Calculated properties

Cd2STe (R3m) (R3m order with 50% unlike pairs) was studied in Stillinger-Weber (force field), where its energy relative to the R3m order with 25% unlike pairs equals 0.187 meV/atom.